Computed values

r²SCAN gives Sm2TcAl3 (space group P6_3/mmc, no. 194) (remark: 4f moments left out) a magnetic moment of 0.00 μ_B/atom.
r²SCAN+U predicts that HfVO4 (space group P2/c) has an electron m* (∥ c) of 3.8 mₑ and a me* along b of 3.8 mₑ.
r²SCAN gives Ca3Mg4Pt4 (space group Immm, no. 71) a DOS at EF of 0.34 per eV per atom.
r²SCAN gives amorphous W55Mo40N5 (at.%) (remark: a learned potential made the glass; some cells are partly ordered; this method failed its lab check) a total thermal conductivity κ_tot at 100 K of 2.34 W/(m K), a total thermal conductivity κ_tot at 150 K of 3.34 W/(m K), a total thermal conductivity κ_tot at 200 K of 4.31 W/(m K), a total thermal conductivity κ_tot at 250 K of 5.26 W/(m K), a total thermal conductivity κ_tot at 400 K of 8.11 W/(m K) and a total thermal conductivity κ_tot at 500 K of 10.0 W/(m K).